Simulation summary

- rankinite (Ca3Si2O7), neutral oxygen vacancy, 4e site (0.21, 0.65, 0.2), under O-rich conditions: r²SCAN formation energy without structural relaxation 6.68 eV, ΔM_net 0.0 Bohr magnetons
- ordered Mg0.75Zn0.25Ge2 (R-3m): MACE-MPA-0 (machine-learned potential) V/N 21 Å^3/atom